Computed values

Cr1 Fe1 Pt6 (P4/mmm) (-1.6% biaxial strain in the (110) plane) was studied in r2SCAN, where its strain component in the direction normal to (110) equals 1.888 %.

MgZn2O3 (I-4m2) (-2.25% biaxial strain in the (110) plane) was studied in r2SCAN, where its strain component in the direction normal to (110) equals 3.220 %.